Calculated properties

CdMgSe2 in P3m1; PBEsol (remark: without LO-TO splitting); highest Γ-point phonon frequency: 270 1/cm
LaCu2 in P6/mmm, #191, at a pressure of 5 GPa; optB88-vdW (remark: without LO-TO splitting); highest Γ-point phonon frequency: 210 1/cm